Calculated properties

ZrAl3 (001) grown on CaZn2As2 (10-11) | r²SCAN+rVV10 (remark: this method failed a lab check: work of separation) | work of separation 1.46 J/m²
RbTbSe2 (0001) grown on ZnSnAs2 (110) | r²SCAN+rVV10 | work of separation 0.301 J/m² | shortest interfacial contact distance 3.37 Å | interfacial dipole -3.22 eV
InNbO4 (110) grown on InGaAs2 (100) [zincblende (110)] | r²SCAN+rVV10 | work of separation 0.63 J/m² | shortest interfacial contact distance 1.90 Å | interfacial dipole 0.16 eV
Zr2Ni (110) grown on TaB2 (0001) | r²SCAN+rVV10 | work of separation 6.29 J/m² | shortest interfacial contact distance 2.44 Å | contact potential Vc -2.79 eV
Sc2S3 (001) grown on Mg3Nb6O11 (11-20) | r²SCAN+rVV10 | work of separation 1.74 J/m² | shortest interfacial contact distance 1.88 Å | interfacial dipole 0.55 eV
Rh2P (110) grown on V5Si3 (110) | r²SCAN+rVV10 | work of separation 4.10 J/m² | shortest interfacial contact distance 2.34 Å | contact potential Vc 0.736 eV
KCl (110) grown on CuInSe2 (101) | r²SCAN+rVV10 | work of separation 0.412 J/m² | shortest interfacial contact distance 2.56 Å | interfacial dipole -1.56 eV
KF (100) grown on LiCoO2 (0001), lattice match 2 | r²SCAN+rVV10 | work of separation 1.14 J/m² | shortest interfacial contact distance 1.77 Å | interfacial dipole 0.132 eV
Ti2AlN (0001) grown on Zn2V2O7 (021) | r²SCAN+rVV10 (remark: this method failed a lab check: work of separation) | work of separation 4.56 J/m²
cubic GeTe (100) grown on PbS (100) | r²SCAN+rVV10 | work of separation 0.59 J/m² | shortest interfacial contact distance 2.71 Å
Mg2Sn (111) grown on InPS4 (100) | r²SCAN+rVV10 | work of separation 0.70 J/m² | shortest interfacial contact distance 2.38 Å | interfacial dipole -2.81 eV
Bi (0001) on a Ta-terminated TaN (10−11) (tungsten carbide type) substrate | r²SCAN+rVV10 | work of separation 1.66 J/m² | min(W_sep, 2γ_metal) 0.622 J/m² | θc 0 degrees | equilibrium interfacial distance d0 2.72 Å
Rh (111) on an antifluorite-structured Li2O (111) substrate | r²SCAN+rVV10 (remark: this method failed a lab check: a work of adhesion's change between two substrates) | work of separation 0.77 J/m² | min(W_sep, 2γ_metal) 0.77 J/m² | θc 135 degrees
NiFe2O4 (100) [spinel (110)] grown on tetragonal BaTiO3 (110) | r²SCAN+rVV10 | work of separation 2.66 J/m² | shortest interfacial contact distance 1.88 Å | interfacial dipole 0.933 eV
Pb(111) on Pb-ended PbTiO3(100) (tetragonal perovskite structure) | r²SCAN+rVV10 (remark: this method failed a lab check: a work of adhesion's change between two substrates) | work of separation 0.43 J/m² | min(W_sep, 2γ_metal) 0.43 J/m² | θc 94 degrees
Ti2GaC (10-10) grown on rhombohedral GeTe (11-20) | r²SCAN+rVV10 (remark: this method failed a lab check: work of separation) | work of separation 1.33 J/m²
CaCd2Sb2 (0001) grown on Ge (111) | r²SCAN+rVV10 | work of separation 1.20 J/m² | shortest interfacial contact distance 2.65 Å | interfacial dipole -0.832 eV
body-centered cubic W (111) grown on CuS (0001) | r²SCAN+rVV10 | work of separation 4.02 J/m² | shortest interfacial contact distance 2.27 Å | contact potential Vc 0.566 eV
RhSi (100) grown on Ag2BaSnSe4 (001) | r²SCAN+rVV10 (remark: this method failed a lab check: work of separation) | work of separation 0.95 J/m²
trigonal La2O3 (0001) grown on Ca2SnO4 (010) | r²SCAN+rVV10 | work of separation 1.56 J/m² | shortest interfacial contact distance 2.05 Å | interfacial dipole -1.00 eV
Pnma PtGe(101) on P63/mmc Zr(0001) | r²SCAN+rVV10 | work of separation 4.04 J/m² | shortest interfacial contact distance 2.59 Å | contact potential Vc 0.576 eV
P6/mmm ThNi2(10-10) on P42/mnm SnO2(100) | r²SCAN+rVV10 (remark: this method failed a lab check: work of separation) | work of separation 3.97 J/m²
V (110) on a rhombohedral oxyfluoride-structured YOF (0001) substrate | r²SCAN+rVV10 (remark: this method failed a lab check: a work of adhesion's change between two substrates) | work of separation 0.70 J/m² | min(W_sep, 2γ_metal) 0.70 J/m² | θc 139 degrees
Ti5Si3 (10-11) grown on Bi2Al4O9 (001) | r²SCAN+rVV10 (remark: this method failed a lab check: work of separation) | work of separation 3.23 J/m²
Cu (110) grown on AgGaSe2 (101) | r²SCAN+rVV10 (remark: this method failed a lab check: work of separation) | work of separation 1.62 J/m²
Fddd Sc2S3(001) on F-43m InP(110) | r²SCAN+rVV10 | work of separation 0.49 J/m² | shortest interfacial contact distance 2.73 Å | interfacial dipole -0.31 eV
ScSb (100) grown on hexagonal BN (0001) | r²SCAN+rVV10 (remark: this method failed a lab check: work of separation) | work of separation 0.31 J/m²
cubic ZnS (100) grown on Cu2HgGeS4 (001) | r²SCAN+rVV10 | work of separation 1.22 J/m² | shortest interfacial contact distance 2.27 Å | interfacial dipole 0.70 eV
WN (10-10) grown on NdSb (100) | r²SCAN+rVV10 | work of separation 1.03 J/m² | shortest interfacial contact distance 2.63 Å | contact potential Vc 1.06 eV
Zn(0001) on Li2O(110) (antifluorite structure) | r²SCAN+rVV10 (remark: this method failed a lab check: a work of adhesion's change between two substrates) | work of separation 0.87 J/m² | min(W_sep, 2γ_metal) 0.87 J/m² | θc 59 degrees
CuBS2 (101) grown on MgWO4 (110) | r²SCAN+rVV10 | work of separation 0.661 J/m² | shortest interfacial contact distance 1.96 Å | interfacial dipole -0.0543 eV
ThP (100) grown on MoN (10-10) | r²SCAN+rVV10 | work of separation 2.47 J/m² | shortest interfacial contact distance 2.46 Å